{"formula": "Fe1 Ir5 Mg2 Si2", "sg": "P4/mbm, tetragonal", "xc": "r2SCAN", "net magnetic moment μ [μB/atom]": 0.44}